Crystal; Symmetry; Functional; Mean free-carrier plasma frequency ω_pl [eV]
Cs2Cd6As5; I4/mmm; r²SCAN, from the Fermi surface; 1.61